{"compound": "Cs₇Ni₄F₁₅", "space_group": "P2₁/c", "method": "r2SCAN+U", "cell volume V (Z = 2) [Å³]": 980.7, "volume per atom [Å³]": 18.86}
{"compound": "K2(NO2)(NO3)", "space_group": "P-1", "method": "r2SCAN", "cell volume V [Å³]": 300.6, "number of formula units Z": 2, "volume per atom [Å³]": 16.70}
{"compound": "LuPt₂Si₂", "space_group": "P4/nmm", "method": "r2SCAN", "cell volume V (Z = 2) [Å³]": 167.4, "volume per atom [Å³]": 16.74}
{"compound": "CsScS₂", "space_group": "R3̄m", "method": "vdW-DF", "cell volume V (hexagonal axes) [Å³]": 324.1, "number of atoms in the cell": 12}
{"compound": "BaEu3Zn2", "space_group": "P4mm", "method": "HSE06", "cell volume V (Z = 1) [Å³]": 225.5, "volume per atom [Å³]": 37.58}
{"compound": "B2 cobalt aluminide", "space_group": "Pm3̄m", "method": "EAM (force field)", "cell volume V [Å³]": 26.15, "number of formula units Z": 1}
{"compound": "Ti₂Pt₃S₃Se₇", "space_group": "P3m1", "method": "rev-vdW-DF2", "cell volume V (15 atoms) [Å³]": 309.8, "volume per atom [Å³]": 20.65}
{"compound": "AgCuGa₂S₂Te₂", "space_group": "C2", "method": "PBEsol", "cell volume V (16 atoms) [Å³]": 377.6}
{"compound": "manganese diselenide", "space_group": "P6₃/mmc", "method": "BEEF-vdW", "remark": "not the ground state", "cell volume V [Å³]": 133.3, "number of atoms in the cell": 6}
{"compound": "HoFeCo", "space_group": "Imma", "method": "r2SCAN+rVV10", "cell volume V (12 atoms) [Å³]": 186.6}
{"compound": "HfZr₂TiN₂", "space_group": "Pm", "method": "HSE06", "cell volume V (6 atoms) [Å³]": 88.95}
{"compound": "Fe₂Ga₂Te₅", "space_group": "C2", "method": "r2SCAN+rVV10", "cell volume V [Å³]": 4046, "number of formula units Z": 16}
{"compound": "BaZn₂As₂", "space_group": "Fddd", "method": "r2SCAN+rVV10", "cell volume V (40 atoms) [Å³]": 957.6, "volume per atom [Å³]": 23.94}
{"compound": "double perovskite NaLa₂TaO₆", "method": "r2SCAN+rVV10", "cell volume V [Å³]": 273.6, "number of atoms in the cell": 20}
{"compound": "BaCaOS", "space_group": "P63mc", "method": "BEEF-vdW", "cell volume V [Å³]": 213.4, "number of atoms in the cell": 8}
{"compound": "RuRhCoNi₂", "space_group": "Cm", "method": "PET-OMat-S (machine-learned potential)", "cell volume V (Z = 2) [Å³]": 120.7}
{"compound": "InGaSb₂N₄", "space_group": "P3m1", "method": "PBEsol", "cell volume V (8 atoms) [Å³]": 133.3}
{"compound": "ZnSn₅Se₆", "space_group": "Cmm2", "method": "LDA", "cell volume V (24 atoms) [Å³]": 598.4}
{"compound": "KMgRhF₆", "space_group": "Pnma", "method": "rev-vdW-DF2", "cell volume V (Z = 4) [Å³]": 503.6}
{"compound": "argyrodite Li₆PO₅Cl", "method": "PBEsol", "cell volume V (Z = 4) [Å³]": 554.2}
{"compound": "calcite calcium carbonate", "method": "PBE", "cell volume V (hexagonal axes, Z = 6) [Å³]": 381.4}
{"compound": "ScRuRhGa", "space_group": "F4̄3m", "method": "HSE06", "cell volume V (Z = 4) [Å³]": 236.2, "volume per atom [Å³]": 14.76}
{"compound": "LaCo2As3", "space_group": "Cmcm", "method": "r2SCAN+rVV10", "cell volume V [Å³]": 420.7, "number of formula units Z": 4}
{"compound": "Sr₅(AsO₄)₃Cl", "space_group": "P6₃/m", "method": "r2SCAN", "cell volume V [Å³]": 659.0, "number of formula units Z": 2}